DFT results

## ordered Sn<sub>0.5</sub>Ge<sub>0.5</sub>O<sub>2</sub> [P2<sub>1</sub>/c, No. 14]
PBE results
unit cell volume (12 atoms): 133.5 Å³

## AuGaS2 [I-42d]
r²SCAN results
remark: doubtful: two programs disagree under PBEsol
unit-cell volume: 338.1 Å³
number of atoms in the cell: 16

## ZrTi2Co6P6 [Fmmm]
SevenNet-0 (machine-learned potential) results
cell volume: 749.2 Å³
number of formula units Z: 4

## CoGeTe [Pbca, No. 61]
HSE06 results
conventional cell volume (24 atoms): 418.9 Å³

## C6H4AgN5 [P-1]
r²SCAN+rVV10 results
cell volume: 329.6 Å³
number of formula units Z: 2

## lanthanum indium silver sulfide La<sub>4</sub>InAgS<sub>8</sub> [F-43m, No. 216]
PBEsol results
unit cell volume (56 atoms): 1551 Å³
volume per atom: 27.70 Å³

## sillenite Bi<sub>12</sub>O<sub>20</sub>Si
vdW-DF3-opt2 results
volume of the conventional unit cell (Z = 2): 1038 Å³
volume per atom: 15.72 Å³

## intermetallic NbAu<sub>2</sub> [P6/mmm, No. 191]
HISS+SOC results
unit-cell volume (3 atoms): 50.53 Å³

## CaORu<sub>2</sub>S<sub>5</sub> [Cm, No. 8]
SevenNet-0 (machine-learned potential) results
cell volume (18 atoms): 320.1 Å³

## intermetallic MoNi<sub>3</sub> [Pmmn, No. 59]
LDA results
unit-cell volume (Z = 2): 88.99 Å³

## ordered Hf<sub>0.75</sub>Ti<sub>0.25</sub>Zn<sub>2</sub> [P3m1, No. 156]
r²SCAN results
cell volume V: 189.6 Å³
number of atoms in the cell: 12

## chromium nitride CrN [I4/mmm, No. 139]
CHGNet 0.3.0 (machine-learned potential) results
volume of the unit cell: 36.01 Å³
number of formula units Z: 2

## Mg<sub>6</sub>N<sub>9</sub>NbSb<sub>2</sub> [C2/m, No. 12]
r²SCAN+rVV10 results
volume of the conventional unit cell (Z = 4): 759.6 Å³

## Pb<sub>3</sub>S<sub>2</sub>Se<sub>2</sub>Zn [P3m1, No. 156]
MACE-MPA-0 (machine-learned potential) results
unit cell volume: 261.5 Å³
number of atoms in the cell: 8
volume per atom: 32.69 Å³

## HfS<sub>5</sub>SeSn<sub>2</sub> [Cm, No. 8]
rev-vdW-DF2 results
conventional cell volume: 421.4 Å³
number of formula units Z: 2

## TlMgSbBr6 [P312]
HSE06 results
volume of the unit cell: 324.5 Å³
number of atoms in the cell: 9

## AuS<sub>2</sub>Sb [C2/m, No. 12]
PBE results
unit cell volume: 176.5 Å³
number of formula units Z: 2
volume per atom: 22.06 Å³

## Sr2Pd2SbAs [C2/m]
PET-OMAD-S (machine-learned potential) results
cell volume: 596.7 Å³
number of atoms in the cell: 24

## Au<sub>3</sub>O<sub>4</sub>P [P-43m, No. 215]
PBEsol+D3(BJ) results
unit cell volume (Z = 1): 114.0 Å³

## intermetallic MnNiSn [F-43m, No. 216]
r²SCAN results
volume of the unit cell: 205.1 Å³
number of atoms in the cell: 12

## intermetallic FeCo<sub>2</sub> [I4/mmm, No. 139]
r²SCAN results
volume of the conventional unit cell (6 atoms): 67.50 Å³

## strontium molybdenum oxide SrMoO<sub>4</sub> [R-3m, No. 166]
PBEsol+U results
volume of the unit cell (hexagonal axes, 18 atoms): 214.5 Å³

## MgPd5 [Cmmm]
PBEsol results
unit cell volume (12 atoms): 176.9 Å³

## Rh2MnGa [Fm-3m]
r²SCAN results
unit cell volume (Z = 4): 218.7 Å³